DFT results

| compound | space group | case | functional | remark | result |
|---|---|---|---|---|---|
| orthorhombic Ba-Cd-Au-Zn compound BaCdAu₂Zn | F222 | - | r2SCAN meta-GGA | - | average DOS within approximately ±0.4 eV of the Fermi level 0.429 states/eV per atom; frequency of the highest optical mode at Γ in the computed cell 139.2 cm^-1 |
| monoclinic Mg-Zn-In compound Mg₅ZnIn₂ | C2/m | Sn-on-In substitution, 1 out of 8 | r2SCAN+SOC | - | average DOS within approximately ±0.4 eV of the Fermi level 0.356 states/eV per atom |
| monoclinic Pt-Rh-Ni-Al compound Pt₄Rh₂NiAl₇ | C2/m | - | HSE06 hybrid DFT | - | average DOS within approximately ±0.4 eV of the Fermi level 0.315 states/eV per atom |
| Sc6As4TeS | C2/m | - | r2SCAN meta-GGA | - | average DOS within approximately ±0.4 eV of the Fermi level 0.342 states/eV per atom; Hill shear modulus 60.50 GPa; Young's modulus (Voigt–Reuss–Hill average) 147.6 GPa; ΔH_mix relative to Sc₃As₂S (Immm) and Sc₃As₂Te (Immm) 5.963 meV atom⁻¹; ν (Hill average) 0.220; speed of sound (longitudinal, polycrystalline) 5.899 km/s |
| TiW3S6Se2 | R-3m | - | r2SCAN+rVV10 | - | average DOS within approximately ±0.4 eV of the Fermi level 0.514 states/eV per atom |
| tetragonal Ti-Cr-Ag compound TiCr₂Ag₉ | P4/mmm | - | HSE06 hybrid DFT | - | average DOS within approximately ±0.4 eV of the Fermi level 0.298 states/eV per atom; spin polarization around the Fermi energy -8.51 %; largest atomic spin magnetic moment 4.306 μB |
| tetragonal Zr-Mn-Cu compound Zr₂MnCu | P4/mmm | - | HSE06 hybrid DFT | - | average DOS within approximately ±0.4 eV of the Fermi level 0.620 states/eV per atom |
| rhombohedral strontium ruthenium rhodium oxide (Sr₂RuRhO₆) | R3̄ | Na-on-Sr substitution, 1 out of 6 | HISS | doubtful: the cell isn't fully relaxed | average DOS within approximately ±0.4 eV of the Fermi level 0.013 states/eV per atom; total spin moment ms of the cell 10 μB; largest atomic spin magnetic moment 1.835 μB |
| Sc2FeAu | P4/mmm | neutral Au-on-Fe antisite, 32-atom cell | DFT (PBEsol) | - | average DOS within approximately ±0.4 eV of the Fermi level 0.627 states/eV per atom |
| orthorhombic titanium molybdenum tantalum silicide (TiMo₂TaSi₄) | Pmm2 | neutral vacant Si site (next to 2 Mo, 6 Si, 2 Ta and 2 Ti), simulation box of 32 atoms | rSCAN | - | average DOS within approximately ±0.4 eV of the Fermi level 0.502 states/eV per atom |
| hexagonal hafnium tantalum vanadium nitride (HfTa₂V₃N₆) | P6̄m2 | - | HISS | - | average DOS within approximately ±0.4 eV of the Fermi level 0.161 states/eV per atom |
| monoclinic Ba₅TaN₄F₂ | Cm | P-on-N substitution (4-fold site), 1 out of 12 | BEEF-vdW | - | average DOS within approximately ±0.4 eV of the Fermi level 0.248 states/eV per atom |
| monoclinic Mn-Fe-Pt-Ni compound MnFe₄Pt₃Ni₂ | C2/m | Co-on-Ni substitution, 1 out of 6 | BEEF-vdW | doubtful: the result may owe much to the strain of another method's geometry | average DOS within approximately ±0.4 eV of the Fermi level 0.822 states/eV per atom; spin polarization around the Fermi energy -51.07 %; total spin moment ms of the cell 54.03 μB; largest atomic spin magnetic moment 3.482 μB |
| ScIn2S4 | Imma | Ga substituting for In (4-fold site), 1 in 8 | BEEF-vdW | - | average DOS within approximately ±0.4 eV of the Fermi level 0.367 states/eV per atom |
| tetragonal BaSrCaRuO₆ | I4̄ | - | PBEsol+SOC | - | average DOS within approximately ±0.4 eV of the Fermi level 0.403 states/eV per atom; largest atomic spin magnetic moment 1.195 μB; largest orbital moment magnitude on any atom 0.061 μB |
| monoclinic BeSnPBi | Cc | - | SCAN+rVV10 | - | average DOS within approximately ±0.4 eV of the Fermi level 0.061 states/eV per atom |
| Hf8NiCo3 | P4/mmm | +2.25% biaxial strain in the (001) plane | r2SCAN meta-GGA | - | average DOS within approximately ±0.4 eV of the Fermi level 0.837 states/eV per atom; spin polarization around the Fermi energy -2.32 %; largest atomic spin magnetic moment 1.455 μB; energy difference ΔE with respect to the unstrained lattice 9.799 meV atom⁻¹; average in-plane normal stress (+ tensile, − compressive) 4.031 GPa |
| hexagonal Hf-Rh-Sn compound Hf₆RhSn₂ | P6̄2m | neutral vacant Sn site, simulation box of 27 atoms | DFT (PBEsol) | - | average DOS within approximately ±0.4 eV of the Fermi level 0.895 states/eV per atom |
| TiZn5 | P2/m | - | WC | - | average DOS within approximately ±0.4 eV of the Fermi level 0.463 states/eV per atom |
| orthorhombic GeSi₆C | Amm2 | P-on-Si substitution (next to 1 C), 1 out of 24 | DFT-LDA | - | average DOS within approximately ±0.4 eV of the Fermi level 0.138 states/eV per atom |
| orthorhombic Au-Ag-In-Sn compound AuAgInSn₃ | Pmm2 | - | r2SCAN meta-GGA | - | average DOS within approximately ±0.4 eV of the Fermi level 0.388 states/eV per atom; frequency of the highest optical mode at Γ in the computed cell 143.4 cm^-1; ΔH_mix relative to AuAgIn₄ (P4/mmm) and AuAgSn₄ (P4/mmm) -2.993 meV atom⁻¹ |
| trigonal TiRe₃S₄Se₄ | P3m1 | - | HSE06+D3(BJ) | - | average DOS within approximately ±0.4 eV of the Fermi level 0.568 states/eV per atom |
| monoclinic vanadium chromium selenide (VCrSe₄) | P2/m | - | r2SCAN+rVV10 | doubtful: two programs disagree under rVV10 | average DOS within approximately ±0.4 eV of the Fermi level 0.511 states/eV per atom; spin polarization around the Fermi energy 68.48 %; ΔH_mix relative to VSe₂ (P3̄m1) and CrSe₂ (P3̄m1) 7.844 meV atom⁻¹ |
| monoclinic titanium aluminum gallium nitride (Ti₆AlGa₂N₃) | C2/m | lattice fixed to that of Zr₆AlGa₂N₃ | HISS+SOC | - | average DOS within approximately ±0.4 eV of the Fermi level 0.459 states/eV per atom |